Simulation summary

Task: estimate the r²SCAN result for SiSn (Imm2).
Answer: unit cell volume 228.7 Å³ and number of formula units Z 4

Q: What does GGA-PBEsol give for monoclinic La2Cr2C3 (C2/m)?
A: The unit cell volume (14 atoms) is 199.9 Å³ and the volume per atom is 14.28 Å³.

Task: estimate the r²SCAN result for orthorhombic SmFe10Al2 (Immm).
Answer: cell volume V 355.2 Å³ and number of formula units Z 2

Task: estimate the r²SCAN+rVV10 result for C13H16O (Cc).
Answer: cell volume V 978.0 Å³ and number of atoms in the cell 120

Q: What does r²SCAN give for hexagonal TaVN2 (P-6m2)?
A: The unit cell volume is 38.87 Å³ and the number of formula units Z is 1.

Q: What does GGA-PBEsol give for cubic MgCr5Te8 (F-43m)?
A: The unit cell volume is 1470 Å³ and the number of formula units Z is 4.

Q: What does r²SCAN+U+rVV10 give for monoclinic RbMgNiCl6 (C2)?
A: The unit cell volume (Z = 2) is 487.4 Å³.

Q: What does r²SCAN+rVV10 give for monoclinic Li3ScBr6 (C2)?
A: The unit cell volume (20 atoms) is 484.8 Å³.

Task: estimate the HSE06 result for tetragonal TaAu2Cu (P4/mmm).
Answer: unit-cell volume 64.16 Å³ and number of atoms in the cell 4

Q: What does optB88-vdW give for monoclinic BaSrSc2Te6 (Cm)?
A: The conventional cell volume is 754.1 Å³ and the number of formula units Z is 2.

Q: What does LDA give for calcite CaCO3?
A: The unit cell volume (hexagonal axes) is 348.6 Å³ and the number of formula units Z is 6.

Task: estimate the r²SCAN result for tetragonal Sc4Au5In (P4/mmm).
Answer: volume of the unit cell (Z = 1) 195.4 Å³ and volume per atom 19.54 Å³